When Si3 Sr2 Zn2 [Cmcm] is calculated with r²SCAN, the electric field gradient V$_{zz}$ at Zn is 2.80 ×10²¹ V/m², the EFG asymmetry parameter η at the Zn site is 0.80, the magnitude of e²qQ/h at the Zn site is 8.27 MHz and the highest-frequency Zn NQR line is 2.26 MHz.
When Ag2 Ba4 N1 [I4/mmm] is calculated with r²SCAN, the ε″ (interband, 3 eV) is 7.1 and the ε″ (interband, 5 eV) is 3.3.
When a neutral Mn monovacancy (site 2 of 2) in As1 Au1 C2 Mn4 [P-6m2] (32 atoms/cell) is calculated with r²SCAN, the mean radial shift ⟨Δr⟩ of the defect's first neighbours (negative if inward) is 0.064 Å and the largest atomic shift in the host crystal is 0.132 Å.
We ran HSE on Bi3 Ir1 O7 [Cmcm] and found that its highest Ir on-site moment magnitude within atom-centered spheres is 0.44 μ_B.
When a Mg-for-Al substitution in tricalcium aluminate [I4/mmm] (growth conditions giving the lowest defect formation energy) is calculated with r2SCAN with HSE06 band edges (remark: further charges may be stable), the energy of defect formation with the Fermi level at the gap centre is -0.28 eV.
When electrons in Sr4MgRe2O12 [R-3m] is calculated with r2SCAN+SOC, the thermopower at 900 K for a doping level of 1e+18 cm⁻³ is -810 μV K⁻¹, the thermopower at 900 K for a doping level of 1e+19 cm⁻³ is -612 μV K⁻¹, the thermopower at 900 K for a doping level of 1e+20 cm⁻³ is -413 μV K⁻¹ and the thermopower at 900 K for a doping level of 1e+21 cm⁻³ is -214 μV K⁻¹.
When Fe7 Pb1 [I4/mmm] is calculated with r²SCAN, the atomic volume is 13.2 Å3/atom.
We ran r²SCAN on Cu1 Ga1 Mo2 O8 [C2/c] and found that its bulk modulus divided by modulus of rigidity is 2.82, its speed of longitudinal sound waves is 6.43 km s⁻¹, its transverse sound velocity is 3.15 km s⁻¹, its v$_{m}$ is 3.54 km s⁻¹, its Debye temp. is 480 K and its minimum lattice thermal conductivity is 1.5 W/m·K.
When HfMoS4 [C2/c] is calculated with SOGGA, the DOS near E$_{F}$ (about ±0.4 eV) is 0.472 states/eV per atom.
When As2 Cu1 Y1 Zn1 [P3m1] is calculated with r²SCAN, the average Bader volume of Y is 15.3 Å³, the average Bader volume of Cu is 14.8 Å³, the average Bader volume of Zn is 14.2 Å³ and the average Bader volume of As is 26.5 Å³.
We ran r2SCAN+rVV10 on C11H12O5S [P-1] and found that its atomic volume is 9.2 Å3/atom.
We ran r²SCAN on Ba1 Pd4 Sn2 [I4/mcm] and found that its DOS at E$_{F}$ with SOC is 0.42 per eV per atom.
We ran r²SCAN on YScPt [P4/nmm] and found that its atomic volume is 23.2 Å3/atom.
We ran HSE on Ac1 Mo1 O4 [I4$_{1}$/a] and found that its calculated bandgap is 1.86 eV.
We ran r²SCAN on Fe2 Ir1 Zr3 [P4/mmm] and found that its electric field gradient V$_{zz}$ at Fe is 1.10 ×10²¹ V/m² and its EFG asymmetry parameter η at the Fe site is 0.00.
When a (101) slab of Ba1 Cd1 S2 [Pnma] is calculated with r²SCAN, the surface energy σ is 0.47 J m⁻².